First-principles data

Compound & Symmetry & System & Functional & Result \\
\hline
Nb3Ir(211) & Pm-3n & - & r²SCAN+rVV10 & work function 4.10 eV \\
beta-mercuric sulfide & F-43m & Ag on the Hg site & r²SCAN+rVV10 with HSE06 band edges & transition level above valence band (0/-1) 0.11 eV; transition level below conduction band (0/-1) 0.28 eV \\